First-principles data

We ran PBEsol on C₂Ti₃Zn MAX phase and found that its conventional cell volume is 147.4 Å³, its number of atoms in the cell is 12 and its volume per atom is 12.28 Å³.

When La3Pd4Cd4 in Immm is calculated with HSE06, the unit-cell volume (Z = 2) is 514.2 Å³.

We ran LDA on Sn4S2SeTe in C2/m and found that its volume of the conventional unit cell is 407.3 Å³ and its number of atoms in the cell is 16.

We ran r²SCAN on tetragonal CaGaInPd₂ in P4/nmm and found that its unit cell volume is 204.0 Å³ and its number of formula units Z is 2.

We ran PET-OMat-S (machine-learned potential) on orthorhombic MgN₂Ti in Pnma and found that its volume of the unit cell (16 atoms) is 186.8 Å³.

When orthorhombic AsO₃Sc in Pnma is calculated with HSE06, the unit cell volume is 237.4 Å³, the number of formula units Z is 4 and the volume per atom is 11.87 Å³.

When NbSeBr in P63mc is calculated with optB86b-vdW, the unit cell volume (Z = 2) is 133.4 Å³.

We ran r²SCAN+rVV10 on tetragonal Al₃CuP₂Se₂ in P-4m2 and found that its unit-cell volume (Z = 1) is 167.0 Å³.